DFT results

- W<sub>3</sub>MoS<sub>8</sub> (P-6m2, no. 187): r2SCAN+rVV10 and r2SCAN strongest IR peak position 384 1/cm, highest infrared intensity among the vibrational modes 38.7 km/mol, infrared intensity sum 72.3 km/mol, ω<sub>LO</sub>,max 473 1/cm
- Ca<sub>3</sub>VN<sub>3</sub> (Cmcm, no. 63), carbon atom occupying a nitrogen lattice site, 8g site at (0.19, 0.62, 0.25): HSE06 charge-state transition level (-/0) referenced to the VBM 0.83 eV, charge-state transition level (-/0) under the CBM 1.06 eV
- CsNaSeF6 (P312, no. 149): r²SCAN in-plane (ab) hole effective mass 14 mₑ, m<sub>h</sub>* along c 10 mₑ
- orthorhombic cobalt diselenide, (101) facet: r²SCAN work function Φ 4.89 eV
- HgP<sub>2</sub> (Pna2<sub>1</sub>, no. 33), temperature: 300: derived from AMSET without the carriers' screening of phonons (r2SCAN's bands fitted to HSE06's, with spin-orbit coupling), and from the phonons' Boltzmann equation (r2SCAN) peak p-type ZT at 600 K with the lattice thermal conductivity scaled from 300 K 0.92
- sapphire (alumina), nitrogen–silicon defect pair (N<sub>O</sub>–Si<sub>Al</sub>): r²SCAN metastable charge-state transition level (-/0) referenced to the VBM 6.89 eV, metastable charge-state transition level (2-/-) referenced to the VBM 6.18 eV
- La<sub>3</sub>SnO (C2/m, no. 12): r2SCAN+rVV10 ⟨V<sub>Bader</sub>⟩(La) 27.0 Å3, ⟨V<sub>Bader</sub>⟩(Sn) 44.1 Å3, ⟨V<sub>Bader</sub>⟩(O) 13.2 Å3
- Ti<sub>2</sub>IrCo<sub>5</sub> (Amm2, no. 38): HSE06 calculated energy gap 0.00 eV